formula, space group, system, functional, "n (film, λ = 248 nm)", imaginary part of the film's refractive index at 248 nm
UAlGe2, "P4/mmm, No. 123", "gap: HSE06, wavelength: 248, period: 100, width: 30, height: 150", "r2SCAN, with independent particles", 2.30, 2.63
CuSn2As3, "Cc, No. 9", "gap: HSE06, wavelength: 248, period: 100, width: 30, height: 150", "PBEsol, with independent particles", 1.66, 2.76